First-principles data

r²SCAN predicts that C2MoV [P63/mmc] has a cell volume (Z = 2) of 76.88 Å³ and a volume per atom of 9.610 Å³.

HSE06 gives As2K3Na6O12Sb [I222] a unit cell volume (Z = 2) of 757.3 Å³ and a volume per atom of 15.78 Å³.

r2SCAN+D3(BJ) predicts that Au2In2SSe3 [Pm] has a unit cell volume of 210.2 Å³ and a number of formula units Z of 1.

r²SCAN predicts that B6NbV2 [P6/mmm] has a conventional cell volume (9 atoms) of 74.79 Å³.

PET-MAD-S 1.6 (machine-learned potential) predicts that C2Ge2Pb5Sn [R3m] has a cell volume V (hexagonal axes) of 778.4 Å³ and a number of atoms in the cell of 30.

optB88-vdW predicts that iridium has a unit cell volume (4 atoms) of 58.18 Å³ and a volume per atom of 14.54 Å³.

r²SCAN gives ScTi2N2 [C2/m] a volume of the unit cell (Z = 4) of 243.2 Å³ and a volume per atom of 12.16 Å³.

vdW-DF2 gives CS2 [Pa-3] a cell volume (Z = 4) of 338.8 Å³.

r2SCAN+SOC gives AgHfIn [P63/mmc] a cell volume V of 120.0 Å³ and a number of atoms in the cell of 6.

LDA gives zinc-blende aluminum monophosphide [F-43m] a unit cell volume (8 atoms) of 161.5 Å³.

MACE-MPA-0 (machine-learned potential) gives NiPtSn2Ti2 [R3m] a volume of the unit cell (hexagonal axes) of 339.7 Å³ and a number of formula units Z of 3.

r²SCAN gives BaCd2Pd [Cmcm] a cell volume of 421.0 Å³ and a number of formula units Z of 4.

r2SCAN+D3(BJ) gives cadmium difluoride [P3m1] a conventional cell volume (Z = 3) of 120.6 Å³.

PET-OMAD-S (machine-learned potential) predicts that AuZn5 [P21/m] (remark: doubtful: it relaxed to a cell whose proportions differ from the given one's by over 8%) has a unit-cell volume (Z = 2) of 172.2 Å³.

PBEsol gives eta-AuSn4 [Ccce] a unit cell volume (20 atoms) of 498.0 Å³.

r²SCAN predicts that Cu4Ge4Lu3 [Immm] has a volume of the unit cell (22 atoms) of 366.3 Å³ and a volume per atom of 16.65 Å³.

PBEsol gives scandium orthotantalate [P21/c] a unit-cell volume of 141.4 Å³ and a number of formula units Z of 2.

MACE-MPA-0 (machine-learned potential) gives Ta2CrZn [P4/mmm] a volume of the conventional unit cell of 61.12 Å³, a number of formula units Z of 1 and a volume per atom of 15.28 Å³.

r2SCANh predicts that cesium pentatitanate [C2/m] has a unit cell volume of 1123 Å³ and a number of formula units Z of 4.

r²SCAN gives Al2O6PbZr [P4/mmm] a unit cell volume (Z = 1) of 101.8 Å³.

r2SCAN+rVV10 predicts that SSb2Te2 [R-3m] has a conventional cell volume (hexagonal axes, 15 atoms) of 449.5 Å³.

rigid-ion Morse (force field) gives burnt lime a volume of the conventional unit cell (8 atoms) of 108.9 Å³.

r²SCAN gives Li2Ti2Pt2AlGa [P4mm] a cell volume (8 atoms) of 120.4 Å³.

r²SCAN gives Rb2SnO2 [P21/m] a unit cell volume of 257.8 Å³, a number of formula units Z of 2 and a volume per atom of 25.78 Å³.

r²SCAN gives C2CrSc [P63/mmc] a unit-cell volume (Z = 2) of 83.20 Å³.

r²SCAN predicts that Ba2N2O2W [P21/c] has a volume of the unit cell of 532.0 Å³ and a number of atoms in the cell of 28.

r²SCAN predicts that Ga3Mg4Pt [Pmm2] has a cell volume V (Z = 1) of 147.0 Å³ and a volume per atom of 18.38 Å³.

PBE predicts that ErPdSn2 [Cmcm] has a volume of the conventional unit cell of 365.3 Å³, a number of formula units Z of 4 and a volume per atom of 22.83 Å³.

PBEsol predicts that As2BaCa2 [P-3m1] has a unit-cell volume of 159.5 Å³ and a number of atoms in the cell of 5.

PBEsol predicts that Cu4GeSe8SnZn2 [Amm2] has a unit cell volume (32 atoms) of 707.3 Å³.

r²SCAN predicts that IrRhZr4 [I422] has a unit cell volume of 241.9 Å³ and a number of atoms in the cell of 12.

r2SCAN+D3(BJ) gives S2Se2TiZr [P2/m] a volume of the unit cell of 267.4 Å³ and a number of atoms in the cell of 12.